DFT results

| crystal | space group | case | functional | calculated electronic band gap [eV] |
|---|---|---|---|---|
| Rh4La2Si4ON | P4/nmm | 2 + 2 superlattice | r²SCAN | 0.00 |
| CeTeCl | P4/nmm | - | HSE06 | 1.18 |
| Sn2Sc2Ba2O | I4/mmm | - | PBEsol | 0.00 |
| K3BSb2 | C2/c | on the lattice of K3BAs2 | HSE12 | 1.75 |